Calculated properties

- lead tin telluride PbSnTe2 (R-3m), (0001)-oriented surface, terminated by half a plane of Pb, with Te beneath: r²SCAN+rVV10 mean of the two principal surface stresses (tension positive) 0.3 N/m
- Cmcm ZrSi2(010) on I41/a CaZnF4(001): r²SCAN+rVV10 shortest film–substrate distance 2.24 Å, interface dipole (ID) 1.23 eV
- La3Mg2Au2Si4 (Immm): r2SCAN 3p orbital population per Si atom (occupied states) 3.4, band center ε_3p − EF of occupied Si states -2.69 eV
- rhodium boride Rh18B11 (P1): r2SCAN shear modulus G 73 GPa, modulus of elasticity in tension 200 GPa
- intermetallic Y4Pd2In5 (P2/m): r2SCAN 5p orbital population per In atom (occupied states) 2.2, band center ε_5p − EF of occupied In states -2.36 eV
- HfTeS (C2/m): r²SCAN+rVV10 band center ε_3p − EF of occupied S states -3.76 eV
- intermetallic Ca2Pd5Au12 (R-3m): r2SCAN perceptual lightness L* 78, CIELAB a* 3, yellowness (b*) 2, chroma C* 3
- intermetallic Sr4CaMg (P4/mmm): r2SCAN shear modulus G 6.4 GPa, modulus of elasticity in tension 16.8 GPa, negative ratio of transverse to axial strain 0.31, crystal density 2.40 g/cm3, K 14.6 GPa, Ranganathan–Ostoja-Starzewski anisotropy index 4.7
- intermetallic Sr3IrZn3 (C2/m): r2SCAN density of states at the Fermi energy 0.58 per eV per atom
- Y6PSe2S3 (C2/m): r2SCAN stiffness matrix element C11 150 GPa, stiffness matrix element C12 49.4 GPa, stiffness matrix element C13 67.5 GPa, stiffness matrix element C22 148 GPa, stiffness matrix element C23 68.9 GPa, stiffness matrix element C33 137 GPa
- intermetallic Sr2Ag2In3 (C2/m): r2SCAN mean atoms-in-molecules (AIM) charge on Sr 1.33 e, mean atoms-in-molecules (AIM) charge on Ag -0.78 e, mean atoms-in-molecules (AIM) charge on In -0.37 e
- Sr4MgTi3O12 (Im-3m): r2SCAN perceptual lightness L* 38, CIELAB a* -3, yellowness (b*) -9, chroma C* 9